With r2SCAN with HSE06's opening, we obtain for amorphous SiO2/largely crystalline HfO2 with a layer of P-Al oxide containing 75% P and 25% Al (remark: a learned potential made the glass) a computed slab gap of 4.872 eV.
With r2SCAN with HSE06's opening, we obtain for amorphous SiO2/largely crystalline HfO2 with a layer of Ce-Sc oxide containing 75% Ce and 25% Sc (remark: a learned potential made the glass) a computed slab gap of 2.697 eV.